DFT results

Q: What does r2SCAN give for InV6Se8 (P-1)?
A: The volume per atom is 20.2 Å³/atom.

Task: estimate the r²SCAN+rVV10 with HSE06 band edges result for Mn on Mg's site in LiMg2InSe4 (Pmn21).
Answer: zero-phonon line for electron capture in charge state +1 2.76 eV, relaxation energy E_rel (electron capture, initial charge +1) 0.34 eV, average phonon energy for electron capture in charge state +1 27 meV and emission peak energy for radiative electron capture in charge state +1 2.42 eV

Q: What does r2SCAN give for Cu₃Pt₅ (R3̄m, no. 166)?
A: The calculated energy gap is 0.00 eV.

Q: What does r2SCAN give for AgBi₃Pd₁₂ (P4/mmm, no. 123)?
A: The intraband plasma frequency is 2.23 eV, the rms Fermi velocity ⟨v_F²⟩^(1/2) is 3.43 ×10⁵ m/s, the ρλ is 37.3 ×10⁻¹⁶ Ω m², the lowest Drude plasma frequency is 1.96 eV, the maximum plasma energy ħω_p is 2.35 eV and the best-axis ρλ is 34.0 ×10⁻¹⁶ Ω m².

Task: estimate the r2SCAN result for BaF₄Mg (Cmc2₁, no. 36).
Answer: phonon thermal conductivity κ_ph in the direction where it is highest, from the Boltzmann equation with r2SCAN at room temperature 1.98 W/mK

Q: What does r2SCAN give for DyPt₂Si (Pnma, no. 62)?
A: The resistivity ρ at 300 K is 68.0 micro-ohm cm.

Q: What does PBEsol+D3 give for CuK₄RbSb₂ (R3̄m, no. 166)?
A: The lowest zone-center optical phonon frequency (negative if imaginary) is 37.15 1/cm.

Task: estimate the PBEsol result for ordered CdSe₀.₂Te₀.₈ (I4̄, no. 82).
Answer: θ_D^el 164.2 K

Task: estimate the r²SCAN+rVV10 result for face-centered cubic platinum(111) deposited on trigonal Ni₂In₃(0001).
Answer: work of separation (WoS) 3.17 J/m2, shortest film–substrate distance 2.52 Å and contact potential 1.40 eV

Task: estimate the r2SCAN result for Co₃La₈Ni₂ (C2/m, no. 12).
Answer: magnetic moment per atom 0.00 μ_B/atom

Q: What does r2SCAN give for the (1 0 3) AlGe₃Y₂ surface (Pnma, no. 62)?
A: The surface energy is 0.94 J/m2.

Task: estimate the PET-OMAD-S (machine-learned potential) result for CaHg2Zn2Se5 (I-4m2) (remark: without LO-TO splitting).
Answer: ω_max(Γ) 265 1/cm

Q: What does r²SCAN shifted to the HSE06 gap give for O₄PrSb (P2₁/c, no. 14)?
A: The long-wavelength refractive index is 1.89, the optical dielectric constant is 3.58, the index of refraction at 589 nm is 1.92, the optical birefringence (λ → ∞) is 0.039, the optical birefringence at 589 nm is 0.041 and the ν_d is 44.

Task: estimate the r²SCAN+U result for Mn₄NiO₅ (I4/m, no. 87).
Answer: compression modulus 169 GPa

Task: estimate the r²SCAN+rVV10 result for AlCuHg₂Se₄ (I4̄, no. 82) (300 K).
Answer: κ_L ∥ a (within one 100 nm grain) 0.52 W/mK, grain-interior phonon thermal conductivity parallel to b at 100 nm grain size 0.52 W/mK and intragrain lattice thermal conductivity along c for a grain size of 100 nm 0.45 W/mK

Q: What does r²SCAN+rVV10 give for RbHg2F8 (C2/m)?
A: The magnitude of the spin contribution to the mercury magnetic moment in the presence of SOC is 0.17 μB and the total m_s (with SOC) is 0.99 μB per formula unit.

Q: What does r2SCAN give for IrNd₃O₇ (Pm, no. 6)?
A: The energy offset ΔE to the next same-spin valence band is 0.05 eV.

Q: What does HSE06 with spin–orbit coupling give for Cd₂Hg₂MgTe₅ (I4̄m2, no. 119)?
A: The relaxation-time-normalized electrical conductivity of the undoped crystal at 600 K is 0.0016 ×10¹⁸ per Ω m s and the relaxation-time-normalized electrical conductivity of the undoped crystal at 900 K is 0.035 ×10¹⁸ per Ω m s.

Q: What does r²SCAN+rVV10 give for LiRbSe₅U₂ (I4/mcm, no. 140)?
A: The zz component of the Rb electric-field-gradient tensor in its principal axis system is -1.34 ×10²¹ V/m², the η_Q(Rb) is 0.00, the modulus of the rubidium nuclear quadrupole coupling e²Qq/h is 4.34 MHz, the position of the highest-frequency peak in the rubidium NQR spectrum is 2.17 MHz, the zz component of the Li electric-field-gradient tensor in its principal axis system is -0.056 ×10²¹ V/m² and the η_Q(Li) is 0.00.

Task: estimate the r2SCAN result for Pt₂Sc (C2/m, no. 12).
Answer: density of states at the Fermi level 0.43 per eV per atom

Task: estimate the HSE06 result for BaMn₂O₈P₂ (I4₁/acd, no. 142).
Answer: max abs(m) in Mn atomic spheres 4.21 μB

Task: estimate the r2SCAN result for the 121Sb Mössbauer spectrum of Zr2Ti4C3Sb3 (C2/c).
Answer: ⟨δ⟩ relative to InSb 0.00 mm/s

Task: estimate the r2SCAN result for AgCo₄Sc₅ (P4/mmm, no. 123).
Answer: magnetic moment per atom 0.00 μ_B/atom

Task: estimate the r²SCAN+rVV10 result for CrPdTe₄ (P2/m, no. 10).
Answer: magnitude of the spin contribution to the chromium magnetic moment in the presence of SOC 3.04 μB